ordered In$_{0.25}$Ga$_{0.25}$Al$_{0.5}$P (#111) by DFT (PBEsol) => elastic constant C$_{13}$ 61.21 GPa, elastic constant C$_{33}$ 116.4 GPa, elastic constant C$_{44}$ 55.54 GPa, Poisson's ratio from the Hill-averaged bulk and shear moduli 0.275, hardness (Vickers, empirical estimate) 6.469 GPa, longitudinal wave velocity of the polycrystalline aggregate 6.277 km s⁻¹
yttrium gallium nitride (YGaN$_2$) (P$\bar{4}$m2) by DFT (PBEsol) => elastic constant C$_{13}$ 119.0 GPa, elastic constant C$_{33}$ 171.3 GPa, elastic constant C$_{44}$ 26.54 GPa, Poisson's ratio from the Hill-averaged bulk and shear moduli 0.390, longitudinal wave velocity of the polycrystalline aggregate 5.796 km s⁻¹, v$_t$ (polycrystal) 2.466 km s⁻¹